Calculated properties

crystal & symmetry & theory & lattice constant a [Å] & lattice constant b [Å] & lattice constant c [Å] & cell angle α [degrees] & cell angle β [degrees] & cell angle γ [degrees] \\
\hline
Cs₂In₂(Te₄O₁₀)(TeO₃)₂ & P1̄ & MS2 & 5.808 & 7.919 & 11.262 & 78.39 & 89.62 & 71.30 \\